Computed values

r2SCAN+rVV10 with HSE06 band edges gives the SrCaSi(100) (Pnma)/InAs(110) (F-43m) interface a barrier height for holes going from SrCaSi to InAs of 0.26 eV and a barrier height for electrons going from InAs to SrCaSi of 0.81 eV.
r2SCAN+rVV10 with HSE06 band edges predicts that P-4m2 AlInAs2(001) [zincblende (100)] on I4/mmm Sr2TiO4(001) has a barrier height for holes going from AlInAs2 to Sr2TiO4 of 2.27 eV and a barrier height for electrons going from Sr2TiO4 to AlInAs2 of 0.132 eV.